Computed values

| Compound | Symmetry | Method | Result |
|---|---|---|---|
| InHf5N4 | C2/m, monoclinic | GGA-PBEsol | unit cell volume (20 atoms) 277.8 Å³ |
| GdRu2P2 | I4/mmm, tetragonal | r2SCAN meta-GGA | cell volume (Z = 2) 157.7 Å³ |
| CaAg5Ga | I-4m2, tetragonal | BEEF-vdW | unit cell volume 288.7 Å³; number of formula units Z 2 |
| PTaF8 | Cmmm, orthorhombic | PET-MAD-S 1.6+D3(BJ) (machine-learned potential) | volume of the unit cell (20 atoms) 292.2 Å³ |
| Mg16TaNb31O96 | P1 | r2SCAN meta-GGA | unit cell volume (144 atoms) 1634 Å³; volume per atom 11.35 Å³ |
| Ba2Al3GaO8 | P3, trigonal | SevenNet-0+D3(BJ) (machine-learned potential) | unit-cell volume 215.0 Å³; number of formula units Z 1; volume per atom 15.36 Å³ |
| Sm2MgPdO6 | P21/c | r2SCAN meta-GGA | volume of the unit cell (20 atoms) 236.0 Å³ |
| Sc3CoGa2 | P4/mmm, tetragonal | r2SCAN meta-GGA | conventional cell volume (6 atoms) 106.1 Å³ |
| Au2Se3 | Fdd2 | GGA-PBE | unit cell volume 978.7 Å³; number of atoms in the cell 40 |
| MgTa2Ru3 | P4/mmm, tetragonal | r2SCAN meta-GGA | unit cell volume 93.60 Å³; number of formula units Z 1; volume per atom 15.60 Å³ |
| Sr2MnFeO6 | P4/mmm, tetragonal | GGA-PBEsol | unit cell volume (10 atoms) 109.5 Å³ |
| GaAlBN3 | P3m1, trigonal | MACE-MPA-0 (machine-learned potential) | unit cell volume (12 atoms) 112.7 Å³; volume per atom 9.392 Å³ |
| Gd4GaSbS9 | Aea2, orthorhombic | r2SCAN meta-GGA | volume of the unit cell (120 atoms) 2705 Å³ |
| SrPbGeO4 | P2_12_12_1, orthorhombic | r²SCAN+rVV10 | unit-cell volume (28 atoms) 430.6 Å³ |
| AlPO4 | P2_1, monoclinic | HSE06 hybrid DFT | volume of the unit cell (12 atoms) 191.4 Å³ |
| Na2FeBr4 | Cmmm | HSE06 hybrid DFT | cell volume (Z = 2) 406.0 Å³; volume per atom 29.00 Å³ |
| MgZrSc5Sn | Amm2 | HSE06 hybrid DFT | volume of the conventional unit cell 373.9 Å³; number of formula units Z 2; volume per atom 23.37 Å³ |
| Ti3Mo2Al | P4/mmm, tetragonal | r2SCAN meta-GGA | volume of the unit cell (6 atoms) 95.99 Å³; volume per atom 16.00 Å³ |
| CH3B3O3 | I212121 | GGA-PBE | unit cell volume 806.8 Å³; number of atoms in the cell 40 |
| LaAgPb | P63mc | AM05 | conventional cell volume (Z = 2) 161.4 Å³; volume per atom 26.89 Å³ |
| La2AlTaO7 | Cmmm, orthorhombic | PET-MAD-S 1.6 (machine-learned potential) | cell volume V 312.7 Å³; number of atoms in the cell 22 |
| MgTiAg4 | Cmmm, orthorhombic | HSE06 hybrid DFT | unit cell volume 207.5 Å³; number of atoms in the cell 12 |
| Lu4CTe3 | Cmmm, orthorhombic | SevenNet-0 (machine-learned potential) | unit cell volume (Z = 2) 389.7 Å³ |
| Ga4SiC4 | P6_3mc, hexagonal | r2SCAN meta-GGA | conventional cell volume 214.5 Å³; number of atoms in the cell 18; volume per atom 11.92 Å³ |